Simulation summary

We ran rVV10 on TiWSi2O8 (space group Imm2) (remark: another spin order may be lower) and found that its total magnetic moment is 0.64 μB/formula unit. When Ca2AlNbO6 (space group P21/c) is calculated with HSE, the magnetic moment is 0.00 μB/formula unit.